Within DFT-r2SCAN, Ga2ZnAg8 in No. 12 is found to have a shear modulus of 25.0 GPa, a Young's modulus E of 69.1 GPa, a Poisson's ratio of 0.38, a density ρ of 9.64 g/cm^3, an inverse volume compressibility of 99.7 GPa and a universal anisotropy index (5G_V/G_R + K_V/K_R − 6) of 2.7.